Simulation summary

compound  space group  system  method  remark  result
Sc4MgCu intermetallic  P4/mmm  -  r2SCAN  -  net moment 0.4 μB per atom
Fm-3m NaI(100) on F-43m CdSe(110)  -  -  r2SCAN+rVV10 with HSE06 band edges  -  valence offset (film less substrate) -0.65 eV; conduction offset (film less substrate) 2.43 eV
Fe2P-type Pd2Ge  -  -  HSE06+D3  -  energy of formation -0.7 eV per atom
TaW2S4Se2  Cm  2D slab, number of layers: 2  rVV10  -  cleavage energy 0.5 J/m²
tantalum nickel boride TaNiB2  Pnma  (0 0 1) facet, ISPIN = 1  r2SCAN  -  surface energy 3.0 J/m²
AgAsS  Pnma  p-type transport  r2SCAN + spin-orbit coupling  The undoped crystal's own electrons and holes change the coefficient by 10 μV/K or more up to 10¹⁸ per cm³ at 300 K, up to 10¹⁹ at 600 K and up to 10²⁰ at 900 K, and the second set's often at heavier doping and lower temperature too. Those values, of which some even have their sign reversed, hang on the gap, and on giving electrons and holes the same relaxation time. r2SCAN usually makes a gap too narrow. HSE06 gives these bands a gap of 0.60 eV  Seebeck coefficient at 900 K (doping 1e+18 per cm³) -69 μV/K; Seebeck coefficient at 900 K (doping 1e+19 per cm³) -41 μV/K; Seebeck coefficient at 900 K (doping 1e+20 per cm³) 117 μV/K; Seebeck coefficient at 900 K (doping 1e+21 per cm³) 100 μV/K
strontium tin hydride Sr3SnH2  Cmcm  -  r2SCAN+rVV10  -  energy above hull 3 meV/atom; cohesive energy 3.05 eV/atom; density 3.98 g/cm³; formation energy with spin-orbit coupling -0.726 eV/atom
Mg4ZnO5  Immm  -  HSE06  -  calculated smallest direct gap 5.463 eV
rubidium protactinium fluoride RbPaF6  Cmme  p-type transport  r2SCAN + spin-orbit coupling  The holes are so heavy that they may hop rather than move in bands, which the calculation assumes  Seebeck coefficient at 300 K (doping 1e+18 per cm³) 776 μV/K; Seebeck coefficient at 300 K (doping 1e+19 per cm³) 577 μV/K; Seebeck coefficient at 300 K (doping 1e+20 per cm³) 379 μV/K; Seebeck coefficient at 300 K (doping 1e+21 per cm³) 183 μV/K
TeS2 (tellurium disulfide)  C2  -  r2SCAN and r2SCAN+rVV10  signs depend on the cell's orientation  electrons' part of the Pockels coefficient (r22) -10.7 pm/V; electrons' part of the Pockels coefficient (r61) 5.39 pm/V; electrons' part of the Pockels coefficient (r12) 7.24 pm/V; electrons' part of the Pockels coefficient (r43) -2.68 pm/V; electrons' part of the Pockels coefficient (r32) -1.99 pm/V; electrons' part of the Pockels coefficient (r63) 1.60 pm/V
zirconium rhodium sulfide Zr6RhS2  Pnnm  -  r2SCAN  -  field gradient Vzz (Rh) 17.7 ×10²¹ V/m²; field gradient's asymmetry (Rh) 0.24
PtAgCuAl intermetallic  Pmmm  -  r2SCAN  doubtful  lattice constant a 3.553 Å
NaCu2PdCl6  R-3  -  r2SCAN  -  volume 22 Å³ per atom
BeCd3TeS3  R3m  -  PBEsol  -  energy of formation -0.6 eV per atom
hafnon (hafnium silicate)  -  lanthanum-yttrium pair (LaHf–YHf)  HSE06  shallow levels aren't counted  lowest stable charge -2 e
Ca3CoGa3Ge2  P-62m  -  r2SCAN  -  nearest neighbours (Co–Ga) 2.67 Å; nearest neighbours (Ga–Ge) 2.75 Å; nearest neighbours (Ca–Co) 2.91 Å
BaTiF6  Cmme  -  PBEsol  -  volume 14 Å³ per atom
PbHg2Sc3Hf3N5  R3m  -  PBEsol  -  density 10.78 g/cm³; energy above competing phases 100 meV/atom; states at Fermi level 0.35 per eV per atom
V5W4Pd intermetallic  P4/mmm  -  r2SCAN  -  site moments (Pd) 0.12 μB
Ag6Zn3Al2 intermetallic  R-3m  -  r2SCAN  -  electrons per atom (filled shells, Ag 4d) 9.8; band centre from the Fermi level (filled shells, Ag 4d) -5.35 eV; electrons per atom (filled shells, Zn 3d) 10; band centre from the Fermi level (filled shells, Zn 3d) -7.78 eV; electrons per atom (filled shells, Al 3p) 2.4; band centre from the Fermi level (filled shells, Al 3p) -4.08 eV
Y2TiPd9 intermetallic  P4/mmm  -  r2SCAN  -  nearest neighbours (Pd–Pd) 2.72 Å; nearest neighbours (Ti–Pd) 2.72 Å; nearest neighbours (Y–Pd) 2.85 Å
Ag2F(01-11) [P-3m1]/Ba2PdF6(100) [Cmce] stack  -  -  r2SCAN+rVV10  -  shortest distance across 2.28 Å; interface dipole -0.843 eV
Ge2SeS2  Cc  -  r2SCAN's bands fitted to HSE06's (with spin-orbit coupling)  -  band gap of the bands used, in HSE06 with spin-orbit coupling 2.18 eV
Ag0.75Cu1.25ZnSiS4  Pc  random alloy  HSE06  -  calculated band gap with spin-orbit coupling 2.94 eV; calculated gap bowing 0.47 eV